Calculated properties

r2SCAN gives Cr3FeCo4 in P2/m a volume of the unit cell of 165.3 Å³, a number of atoms in the cell of 16 and a volume per atom of 10.33 Å³.

r²SCAN+rVV10 predicts that LiSb3O8 in Cmmm has a volume of the unit cell (Z = 2) of 267.4 Å³.